First-principles data

r2SCAN+rVV10 predicts that La₂FeRhTe₆ (P-1, triclinic) has a net moment of 0.00 μB/formula unit.

r2SCAN+rVV10 gives ScZrTe₄I (Pmm2, orthorhombic) a net moment of 0.00 μB/formula unit.

r2SCAN+rVV10 gives CsSmMnSe₃ (Cmcm, orthorhombic) (remark: 4f moments left out) a net moment of 0.00 μB/formula unit.

r²SCAN predicts that Cu₇Ge (P2₁/m, monoclinic) has a net moment of 0.00 μB/formula unit.

AM05 predicts that Co₃Ni (P-6m2, hexagonal) has a net moment of 5.32 μB/formula unit.

GGA-PBE predicts that Nb₅SiB₄ (Pmmn, orthorhombic) has a net moment of 0.00 μB/formula unit.

r²SCAN predicts that BaSr₄Ti₈Sn₃O₂₄ (Pmmm, orthorhombic) has a net moment of 0.00 μB/formula unit.

r2SCAN+rVV10 gives VO(PO₄) (C2, monoclinic) a net moment of 0.00 μB/formula unit.

r²SCAN predicts that RbAl₂Ge₂ (I4/mmm, tetragonal) has a net moment of 0.00 μB/formula unit.

WC predicts that MnZnTe₂ (R-3m, rhombohedral) (remark: another spin order may be lower) has a net moment of 3.77 μB/formula unit.

r2SCAN+rVV10 predicts that TlIBr (I4/mmm, tetragonal) has a net moment of 0.00 μB/formula unit.

r2SCAN+rVV10 predicts that TiGaCl₆ (R3, rhombohedral) (remark: another spin order may be lower) has a net moment of 1.00 μB/formula unit.